{"formula": "rock-salt GeC", "xc": "GFN1-xTB (tight binding)", "cell volume V (8 atoms) [Å³]": 84.95}
{"formula": "CoTiNb2O8", "sg": "C2", "xc": "r²SCAN+U", "unit cell volume [Å³]": 269.0, "number of formula units Z": 2}
{"formula": "MnPt2Ga", "sg": "P4/mmm", "xc": "r2SCAN meta-GGA", "remark": "not the ground state", "unit cell volume [Å³]": 58.94, "number of atoms in the cell": 4, "volume per atom [Å³]": 14.73}
{"formula": "Ag2CdGeS2Te2", "sg": "Fmm2", "xc": "PET-MAD-S 1.6 (machine-learned potential)", "cell volume V [Å³]": 875.3, "number of formula units Z": 4}
{"formula": "VMoRh3", "sg": "C2/c", "xc": "r2SCAN meta-GGA", "cell volume [Å³]": 279.4, "number of formula units Z": 4}
{"formula": "diamond-cubic Ge", "sg": "Fd-3m", "xc": "MS2", "unit-cell volume [Å³]": 182.7, "number of atoms in the cell": 8}
{"formula": "Cs2LiGaCl6", "sg": "P4/mmm", "xc": "PET-OMat-S (machine-learned potential)", "volume of the conventional unit cell [Å³]": 285.8, "number of atoms in the cell": 10}
{"formula": "antifluorite Mg2Sn", "sg": "Fm-3m", "xc": "SevenNet-0 (machine-learned potential)", "volume of the conventional unit cell [Å³]": 316.6, "number of atoms in the cell": 12}
{"formula": "LaHBrI", "sg": "P63mc", "xc": "HSE06+D3", "volume of the conventional unit cell [Å³]": 226.0, "number of formula units Z": 2}
{"formula": "ScAlSn", "sg": "I4/mmm", "xc": "SG4", "unit cell volume [Å³]": 246.5, "number of atoms in the cell": 12}
{"formula": "Mn2InGa", "sg": "P4/mmm", "xc": "PET-OMat-S (machine-learned potential)", "conventional cell volume [Å³]": 61.48, "number of atoms in the cell": 4}
{"formula": "ZrAgZnIn", "sg": "P4mm", "xc": "r2SCAN meta-GGA", "unit cell volume (4 atoms) [Å³]": 75.21, "volume per atom [Å³]": 18.80}
{"formula": "Ca6SnSiO2", "sg": "Fm-3m", "xc": "MS1", "unit-cell volume [Å³]": 886.1, "number of formula units Z": 4}
{"formula": "Rb2MnGeCl6", "sg": "Fm-3m", "xc": "HSE06 hybrid DFT", "volume of the conventional unit cell (40 atoms) [Å³]": 1112, "volume per atom [Å³]": 27.81}
{"formula": "PbSi3", "sg": "P-4m2", "xc": "r2SCAN meta-GGA", "unit-cell volume (4 atoms) [Å³]": 97.40}
{"formula": "PuSb", "sg": "P4/mmm", "xc": "optB86b-vdW", "unit cell volume (2 atoms) [Å³]": 51.05}
{"formula": "YScB4", "sg": "Immm", "xc": "mBEEF", "unit-cell volume [Å³]": 133.2, "number of atoms in the cell": 12}
{"formula": "Sn3Ge5", "sg": "Cm", "xc": "LAK", "unit cell volume (16 atoms) [Å³]": 466.9, "volume per atom [Å³]": 29.18}
{"formula": "NdFe2Al", "sg": "Pmma", "xc": "r2SCAN meta-GGA", "unit cell volume (8 atoms) [Å³]": 147.0}
{"formula": "In2Ga3AlAs6", "sg": "C222", "xc": "TM", "conventional cell volume [Å³]": 582.1, "number of atoms in the cell": 24, "volume per atom [Å³]": 24.26}
{"formula": "HfZrCoNi3Si4", "sg": "P2", "xc": "r2SCAN meta-GGA", "volume of the conventional unit cell (Z = 1) [Å³]": 134.3}
{"formula": "Li5Zn2Si", "sg": "P-6m2", "xc": "DFT (PBE)", "unit cell volume [Å³]": 133.8, "number of formula units Z": 1}
{"formula": "Th5Ir2H8O6", "sg": "I4/mmm", "xc": "r²SCAN+rVV10", "cell volume V (Z = 2) [Å³]": 485.1}
{"formula": "Gd3LuTi4O14", "sg": "C2", "xc": "r2SCAN meta-GGA", "cell volume V (Z = 2) [Å³]": 524.0}
{"formula": "SrCu2As2", "sg": "P-3m1", "xc": "DFT (PBEsol)", "unit-cell volume [Å³]": 100.4, "number of atoms in the cell": 5}
{"formula": "WNb2VC4", "sg": "Pmm2", "xc": "SevenNet-l3i5 (machine-learned potential)", "unit-cell volume [Å³]": 85.69, "number of formula units Z": 1, "volume per atom [Å³]": 10.71}
{"formula": "La4Sb3As", "sg": "Pm-3m", "xc": "DFT-LDA", "unit cell volume [Å³]": 252.9, "number of formula units Z": 1}
{"formula": "CuPt4Al5", "sg": "P4/m", "xc": "TM", "cell volume (10 atoms) [Å³]": 139.6, "volume per atom [Å³]": 13.96}
{"formula": "UWB4", "sg": "Cmmm", "xc": "DFT (PBEsol)", "volume of the unit cell [Å³]": 245.9, "number of formula units Z": 4}
{"formula": "Sc2PdAg", "sg": "P4/mmm", "xc": "vdW-DF-cx", "volume of the unit cell [Å³]": 73.37, "number of formula units Z": 1}
{"formula": "MgTiF6", "sg": "Fm-3m", "xc": "SCAN", "unit cell volume [Å³]": 447.7, "number of formula units Z": 4}
{"formula": "CsNaTeOF6", "sg": "Cmc21", "xc": "r2SCAN meta-GGA", "cell volume (40 atoms) [Å³]": 669.6}